Calculations on rhombohedral magnesium sulfide (11-20) [R3m] (MgS termination above MgS, from the bulk band edges) with HSE06 yield a CBM depth below vacuum of 2.70 eV.